Simulation summary

When C16H10CdN4O2 (P-1) is calculated with TASK (remark: doubtful), the electron band mass is 9.09 m_0. We ran r2SCAN meta-GGA on Au4AgCa3 (P4/mmm) and found that its ρ × λ (worst axis) is 15.1 ×10⁻¹⁶ Ω m². We ran r2SCAN+rVV10 shifted to the HSE06 gap on Rb2LaPuTe4 (P2/m) and found that its calculated onset energy in excess of the band gap E_g is 0.37 eV, its direct absorption onset at α = 10 μm⁻¹ is 2.87 eV, its direct-transition absorption coefficient α(589 nm) is 0.99 per μm and its theoretical maximum power conversion efficiency of a 0.5 μm thick solar cell from direct absorption is 17.0 %. When TiAlN2 (R-3m) is calculated with r2SCAN meta-GGA, the modulus of rigidity is 209 GPa and the E-modulus is 502 GPa. In the lab, Ti0.5Al0.5N (alloy) shows a Young's modulus of 450 GPa (film, sputtered coating, approximate value, residual stress -1.5 GPa). When Ga2P3O9F3 (P63/m) is calculated with r2SCAN with spin–orbit coupling, the spin-splitting energy ΔE (VB) is 0.00 meV, the valence-band spin-splitting strength α_v is 0.00 eV Å, the conduction-band spin splitting is 0.00 meV and the CB spin-splitting coefficient α is 0.00 eV Å. When C6H6N4S2 (P21/c) is calculated with r2SCAN+rVV10, the E_hull is 170 meV/atom, the atomization energy per atom is 4.78 eV atom⁻¹ and the ρ is 1.76 g/cm^3. When the point defect Zn_Mg in zinc blende MgTe is calculated with r2SCAN+rVV10 with HSE06 band edges, the trap level E_t − E_v (1+/0) is 0.06 eV and the trap depth E_c − E_t (1+/0) is 3.27 eV. When Ga4Ca3O9 (Cmm2) is calculated with r2SCAN meta-GGA, the bulk modulus divided by modulus of rigidity is 2.36, the compressional wave velocity is 6.19 km/s, the S-wave velocity V_S is 3.22 km/s, the average sound velocity is 3.60 km/s, the Debye temperature T_D is 452 K and the κ_ph,min is 1.3 W/mK. When SnInSr2O6 (P2_1/c) is calculated with r2SCAN meta-GGA, the volume dependence of the magnetic moment, ∂ln m/∂ln V is 0.05 and the bulk modulus of elasticity is 131 GPa. When RbSn3As3 (Pnma) (temperature: 900, bands: hse06, carriers: holes, doping: 19) is calculated with r2SCAN's bands fitted to HSE06's (with spin-orbit coupling), the HSE06+SOC band gap of the bands used is 0.97 eV. When Au6NiBa2Ge (R-3m) is calculated with r2SCAN meta-GGA, the interband contribution to ε_2 at 0.5 eV is 35, the interband contribution to ε_2 at 0.75 eV is 18, the interband contribution to ε_2 at 1 eV is 19, the interband contribution to ε_2 at 1.25 eV is 23, the interband contribution to ε_2 at 1.5 eV is 17 and the interband contribution to ε_2 at 2 eV is 13. We ran HSE06 with spin–orbit coupling on electron transport in SnHgAg2S4 (I-42m) and found that its thermoelectric power (TEP) at 900 K with doping of 1e+18 per cubic centimetre is -390 μV K⁻¹, its thermoelectric power (TEP) at 900 K with doping of 1e+19 per cubic centimetre is -207 μV K⁻¹ and its thermoelectric power (TEP) at 900 K with doping of 1e+20 per cubic centimetre is -77 μV K⁻¹. When Ga5Bi3O12 (Ia-3d) is calculated with r2SCAN shifted to the HSE06 gap with spin–orbit coupling, the direct absorption onset at α = 10 μm⁻¹ is 4.14 eV, the direct-transition absorption coefficient α(589 nm) is 0.00 per μm and the theoretical maximum power conversion efficiency of a 0.5 μm thick solar cell from direct absorption is 0.0 %. We ran HSE06 hybrid DFT on V on As's site in CsCdAsSe3 (P21/c) and found that its trap level E_t − E_v (2+/1+) is 0.15 eV, its trap depth E_c − E_t (2+/1+) is 2.68 eV, its trap level E_t − E_v (1-/2-) is 2.19 eV, its trap depth E_c − E_t (1-/2-) is 0.64 eV, its trap level E_t − E_v (2-/3-) is 2.52 eV and its trap depth E_c − E_t (2-/3-) is 0.31 eV. We ran r2SCAN+rVV10 on an AgLaBaSe3(011) slab (Cmcm) (terminated by Ag over Se) and found that its outward shift δz of outer Ag atoms with respect to mid-slab is -0.21 Å. When IrLa (P6_3/mmc) is calculated with r2SCAN meta-GGA, the modulus of rigidity is 31.2 GPa, the E-modulus is 84.7 GPa, the ν is 0.36, the ρ is 11 g/cm^3, the bulk modulus of elasticity is 99.5 GPa and the A^U is 0.02. We ran r2SCAN+D4 on rock-salt AgCl (Fm-3m) and found that its static relative permittivity is 10.3. As measured, it has a static permittivity of 11.2 (298 K). We ran r2SCAN meta-GGA on Cu5Te2Se2 (C2/m) and found that its V_zz(Te) is -15.1 ×10²¹ V/m², its η_Q(Te) is 0.12, its V_zz(Se) is 6.89 ×10²¹ V/m² and its η_Q(Se) is 0.01. We ran r2SCAN meta-GGA on Y2Rh5Ga4 (Fmmm) and found that its V_zz(Y) is 5.08 ×10²¹ V/m², its η_Q(Y) is 0.86, its V_zz(Ga) is -10.1 ×10²¹ V/m², its η_Q(Ga) is 0.67, its abs(C_Q) for Ga is 41.9 MHz and its highest Ga NQR frequency is 22.5 MHz. When Rh2TaLaSb2 (Pmn2_1) is calculated with r2SCAN meta-GGA, the shortest Ta–Rh bond length is 2.44 Å, the shortest Rh–Sb bond length is 2.63 Å and the shortest La–Rh bond length is 2.93 Å. We ran r2SCAN meta-GGA on Zn3Mg2S4Se (Imm2) (remark: doubtful) and found that its m_h* (harmonic average over directions) is 0.564 m_0. When PdP2 (Pa-3) is calculated with r2SCAN meta-GGA, the modulus of rigidity is 98.9 GPa, the E-modulus is 244 GPa, the ν is 0.23, the ρ is 5.91 g/cm^3, the bulk modulus of elasticity is 152 GPa and the A^U is 0.44. In experiments on PdP2 (NiP2 type, C2/c), the density is 5.631 g/cm³ (calculated from the unit cell). We ran HSE06 hybrid DFT on VTiN (P4/nmm) and found that its formation enthalpy is -1.33 eV atom⁻¹. When TiSnO3 (P21/m) is calculated with r2SCAN+rVV10 and r2SCAN, the Fröhlich α (electrons) is 4.24, the electron-polaron binding energy E_b is 261 meV, the Fröhlich electron-phonon coupling parameter for holes is 2.78, the binding energy of the hole polaron is 167 meV and the effective LO phonon energy ħω_LO is 58 meV. When AgTbO2 (R-3m) is calculated with HSE06 hybrid DFT, the lattice thermal conductivity along the a axis at room temperature from the Boltzmann transport equation with HSE06 is 15.10 W/mK, the lattice thermal conductivity along the b axis at room temperature from the Boltzmann transport equation with HSE06 is 15.10 W/mK, the c-axis lattice thermal conductivity at room temperature from the Boltzmann transport equation with HSE06 is 22.12 W/mK, the mean free path above which phonons carry half of the heat at room temperature (Boltzmann transport, HSE06) is 131.6 nm, the average lattice thermal conductivity without isotope scattering at room temperature from the Boltzmann transport equation using HSE06 is 17.58 W/mK and the relative contribution of four-phonon processes to the scattering of heat-carrying modes at room temperature, from the Boltzmann transport equation with HSE06 is 18.4 %. We ran PBEsol+DMFT at 600 K on gamma-FeLiO2 and found that its share of the density of states projected onto magnetic ions at the poorer gap edge in dynamical mean-field theory (0 if there is no gap or a wide band sets it) is 35 %. We ran HSE06 hybrid DFT on the point defect S_F in 6H-MgRbF3 (12k site at (0.17, 0.33, 0.58)) (remark: further charges may be stable) and found that its trap level E_t − E_v (0/1-) is 5.16 eV and its trap depth E_c − E_t (0/1-) is 4.14 eV. We ran rVV10 on Nb2W2O11 (R-3m) and found that its mean atomic volume is 15.9 Å3/atom. When W4Nb4Ta3 (C2/m) is calculated with r2SCAN meta-GGA, the small-sphere absorption in water over the 400–700 nm range is 13 μm²/μm³ and the small-sphere absorption in water over the 700–1350 nm range is 4.8 μm²/μm³. When Pr2Sr2As3Br (R-3m) (temperature: 300) is calculated with r2SCAN+rVV10, the largest eigenvalue of κ_lat (r2SCAN, phonon BTE, T = 300 K) is 4.25 W/mK, the κ_L (avg., isotopically pure, 300 K, r2SCAN-BTE) is 3.39 W/mK, the 4ph scattering rate Γ_4ph normalised by the total rate for heat-carrying modes at room temperature (BTE with r2SCAN force constants) is 16.2 %, the MFP below which phonons contribute 50% of κ_lat at room temperature (r²SCAN, BTE) is 17.0 nm, the phononic thermal conductivity κ_ph parallel to the crystallographic a axis at room temperature from the BTE at the r2SCAN level is 4.25 W/mK and the κ_ph(300 K) parallel to b from the Peierls–Boltzmann equation at the r²SCAN level is 4.25 W/mK. When rhombohedral perovskite NbKO3 is calculated with r2SCAN meta-GGA, the compression modulus is 124 GPa. Experimentally, NbKO3 (perovskite, Amm2) has a bulk modulus of 138 GPa. When LaBS3 (Pna2_1) is calculated with r2SCAN meta-GGA, the S a-axis RMS displacement at 298 K is 0.114 Å, the rms displacement u_rms of S along [010] at T = 298 K is 0.103 Å and the root-mean-square displacement of sulfur along the c axis at 298 K is 0.102 Å.